DFT results

| Compound | Space group | Functional | Unit cell volume [Å³] | Number of formula units Z |
|---|---|---|---|---|
| K2NiCoCl6 | P4/mmm, #123 | r2SCAN+U+rVV10 | 224.8 | 1 |